monoclinic HfAg2Te3 (C2/m) | Boltzmann equation in r²SCAN | share of the lattice thermal conductivity that is tunnelling between modes at 300 K by the Boltzmann equation in r2SCAN: 13.72 % | ratio of the best direction's lattice thermal conductivity to the worst's at 300 K by the Boltzmann equation in r2SCAN: 1.84 | lattice thermal conductivity in its worst direction at 300 K by the Boltzmann equation in r2SCAN: 0.56 W/(m K) | mean width of the phonons, as a share of their frequency, at 300 K by the Boltzmann equation in r2SCAN: 5.91 % | mean lattice thermal conductivity in r2SCAN at 300 K: 0.807 W/(m K)